Simulation summary

single-layer GaS/NbS2; r2SCAN+rVV10; unrelaxed work of separation W_sep 0.255 J/m^2; vertical separation dz at the interface 3.33 angstrom; contact work function 6.26 eV; vacuum level with the sheet relative to that without it -0.317 eV
monolayer MoS2 on Rh(110); r2SCAN+rVV10; unrelaxed work of separation W_sep 1.994 J/m^2; vertical separation dz at the interface 2.123 angstrom; contact work function 4.477 eV
single-layer MoSe2/Ta (111); r2SCAN+rVV10; unrelaxed work of separation W_sep 1.867 J/m^2; vertical separation dz at the interface 2.045 angstrom; contact work function 3.711 eV; vacuum level with the sheet relative to that without it 0.746 eV
single-layer α-In2Se3 (octahedral In down)/Mo (111); r2SCAN+rVV10 (remark: the sheet didn't stay whole); unrelaxed work of separation W_sep 5.113 J/m^2; vertical separation dz at the interface 1.349 angstrom; contact work function 4.127 eV; vacuum level with the sheet relative to that without it 0.294 eV
single-layer MoSe2/Td-MoTe2; r2SCAN+rVV10; unrelaxed work of separation W_sep 0.274 J/m^2; vertical separation dz at the interface 3.499 angstrom; contact work function 4.721 eV; vacuum level with the sheet relative to that without it 0.061 eV
monolayer ZrSe2 on Tl(0001); r2SCAN+rVV10; unrelaxed work of separation W_sep 0.611 J/m^2; vertical separation dz at the interface 2.95 angstrom; contact work function 3.61 eV; vacuum level with the sheet relative to that without it 1.44 eV
single-layer Bi2Te3/AuIn2 (111); r2SCAN+rVV10; unrelaxed work of separation W_sep 0.475 J/m^2; vertical separation dz at the interface 2.723 angstrom; contact work function 4.202 eV; vacuum level with the sheet relative to that without it 0.128 eV
single-layer ZrS3/1T-TaSe2; r2SCAN+rVV10; unrelaxed work of separation W_sep 0.276 J/m^2; vertical separation dz at the interface 3.37 angstrom; contact work function 4.83 eV
single-layer PtSe2/Re (0001); r2SCAN+rVV10; unrelaxed work of separation W_sep 1.77 J/m^2; vertical separation dz at the interface 2.37 angstrom; contact work function 4.99 eV
single-layer Bi2Te3/VTe2; r2SCAN+rVV10; unrelaxed work of separation W_sep 0.264 J/m^2; vertical separation dz at the interface 3.61 angstrom; contact work function 4.82 eV; vacuum level with the sheet relative to that without it -0.0108 eV
single-layer h-BN/Ta (100); r2SCAN+rVV10; unrelaxed work of separation W_sep 1.210 J/m^2; vertical separation dz at the interface 2.459 angstrom; contact work function 3.949 eV; vacuum level with the sheet relative to that without it -0.913 eV
single-layer PtSe2/Pd (110); r2SCAN+rVV10; unrelaxed work of separation W_sep 1.74 J/m^2; vertical separation dz at the interface 2.04 angstrom; contact work function 4.85 eV
single-layer WSi2N4/Ag (110); r2SCAN+rVV10; unrelaxed work of separation W_sep 0.422 J/m^2; vertical separation dz at the interface 2.919 angstrom; contact work function 4.196 eV; vacuum level with the sheet relative to that without it -0.809 eV
monolayer MoSSe (Se side down) on Ag(100); r2SCAN+rVV10; unrelaxed work of separation W_sep 0.728 J/m^2; vertical separation dz at the interface 2.713 angstrom; contact work function 4.349 eV
single-layer α-In2Se3 (octahedral In down)/Cr (110); r2SCAN+rVV10 (remark: the sheet didn't stay whole); unrelaxed work of separation W_sep 5.863 J/m^2; vertical separation dz at the interface 1.848 angstrom; contact work function 5.013 eV; vacuum level with the sheet relative to that without it -0.367 eV
single-layer MoTe2/Sb (01-12); r2SCAN+rVV10; unrelaxed work of separation W_sep 0.387 J/m^2; vertical separation dz at the interface 3.464 angstrom; contact work function 4.249 eV; vacuum level with the sheet relative to that without it 0.059 eV